| crystal | theory | theoretical band gap of PtSeTe [eV] | theoretical band gap of CH [eV] |
|---|---|---|---|
| vertical CH/PtSeTe heterostructure of monolayers | HSE06 with r2SCAN's spin-orbit shift | 1.13 | 4.32 |